r2SCAN+rVV10 predicts that the Ag (001)/NiGe (111) interface has a work of separation of 1.84 J/m², a work of adhesion (at most twice the metal's surface energy) of 1.84 J/m², a contact angle of 65 degrees and a spacing of 1.97 Å.

r²SCAN gives NdPt₂Si₂ in P4/nmm, tetragonal a shear modulus of 55.6 GPa, a Young's modulus of 150 GPa, a Poisson ratio of 0.35, a density of 11 g/cm³, a hydrostatic bulk modulus of 160 GPa and a universal anisotropy index of 1.3.